DFT results

[r²SCAN] AgTaO3 (C2/m): d_min(O–first shell) = 1.810 angstrom, longest O bond length in the first coordination shell = 2.262 angstrom
[HSE06] monoclinic Ba2SrWO6 (C2/m): d_min(O–first shell) = 1.925 angstrom, longest O bond length in the first coordination shell = 1.927 angstrom